DFT results

trigonal Pt3Ag2 [P-3m1] by PET-MAD-S 1.6 (machine-learned potential) -> unit cell volume 79.97 Å³, number of atoms in the cell 5
alpha-cristobalite GeO2 [P41212] by PET-OMat-S (machine-learned potential) -> unit cell volume 188.9 Å³, number of atoms in the cell 12
NiCr2O4 [Fd-3m] by LAK -> unit cell volume 594.2 Å³, number of atoms in the cell 56
tetragonal Hf3MnPd12 [P4/mmm] by HSE06 -> unit cell volume (Z = 1) 250.7 Å³
tetragonal TiPd2 [I4/mmm] by MEAM (force field) -> cell volume V (Z = 2) 90.67 Å³
CdI2-type MgBr2 [P-3m1] by PBE+D3 -> cell volume V (3 atoms) 80.97 Å³
hexagonal LaMgGa4 [P6/mmm] by r2SCAN -> volume of the conventional unit cell (6 atoms) 122.5 Å³, volume per atom 20.41 Å³
YGeTe3 [R-3] by r²SCAN+rVV10 -> cell volume V (hexagonal axes, 30 atoms) 1007 Å³, volume per atom 33.58 Å³
K2MgC2O6 [R-3m] by PBEsol -> unit cell volume (hexagonal axes, Z = 3) 395.7 Å³
In2AsSb [Cm] by PBEsol -> volume of the conventional unit cell 197.2 Å³, number of formula units Z 2
orthorhombic TaIrCoNi [Pmmm] by TPSS -> volume of the unit cell 52.17 Å³, number of formula units Z 1
monoclinic MnPu2N2Te2 [C2/m] by r2SCAN -> unit cell volume (14 atoms) 286.6 Å³
GaReI6 [P-1] by r²SCAN+rVV10 -> unit cell volume 615.8 Å³, number of formula units Z 2
monoclinic SrAl2O4 [C2] by MACE-MPA-0 (machine-learned potential) -> cell volume 401.7 Å³, number of formula units Z 4, volume per atom 14.35 Å³
hexagonal PdCu15 [P-6m2] by HSE06 -> unit-cell volume (Z = 1) 196.1 Å³
ErZnSn [P63/mmc] by PBEsol -> unit-cell volume 130.9 Å³, number of formula units Z 2
Ir2Si [Fm-3m] by r2SCAN -> volume of the conventional unit cell 176.5 Å³, number of atoms in the cell 12
orthorhombic AuTlSb [Pna21] by r2SCAN -> unit-cell volume 643.4 Å³, number of formula units Z 8
Nb5Fe9Be2Ga2 [P-6m2] by r2SCAN -> unit cell volume (18 atoms) 235.3 Å³
rhombohedral Li2Ti3N4 [R-3m] by r2SCAN -> conventional cell volume (hexagonal axes, 27 atoms) 244.4 Å³
tetragonal CsPbI3 by PBEsol -> cell volume 471.6 Å³, number of formula units Z 2
CrVF6 [R-3] by CHGNet 0.3.0 (machine-learned potential) -> unit cell volume (hexagonal axes, 24 atoms) 314.3 Å³
ZrMnSi2 [Immm] by PBE -> unit cell volume (Z = 12) 701.8 Å³, volume per atom 14.62 Å³
monoclinic Al2TeS2 [Cc] by r2SCAN -> unit cell volume 505.0 Å³, number of formula units Z 4
TiO2 [C2221] by PBE -> unit cell volume (24 atoms) 591.4 Å³, volume per atom 24.64 Å³
tetragonal TaIr5Al4 [P4/mmm] by r2SCAN -> unit cell volume (10 atoms) 138.7 Å³
triclinic H2InCl5 [P1] by r²SCAN+D3(BJ) -> unit cell volume 189.3 Å³, number of atoms in the cell 8
tetragonal PtAl4Sn [P4/mmm] by rev-vdW-DF2 -> unit cell volume (6 atoms) 120.5 Å³, volume per atom 20.09 Å³
hexagonal SiC [P-6m2] by PBE -> unit cell volume (2 atoms) 18.26 Å³
ZnSb2O6 [P42/mnm] by HSE06 -> conventional cell volume (18 atoms) 203.2 Å³
monoclinic ordered PtS0.5Se1.5 [Cm] by HSE06+D3(BJ) -> conventional cell volume (12 atoms) 223.0 Å³, volume per atom 18.58 Å³
Al5Se8 [P-4] by r²SCAN+rVV10 -> unit cell volume 321.2 Å³, number of atoms in the cell 13